When Sr on Hf's site next to W on Hf's site in monoclinic HfO2 (P21/c) is calculated with HSE (remark: the host may rearrange around Sr_Hf–W_Hf(+2); the host may rearrange around Sr_Hf(0)), the pairing energy (energy released on pairing) for Sr_Hf^× + W_Hf^•• → (Sr_Hf-W_Hf)^•• is 0.43 eV.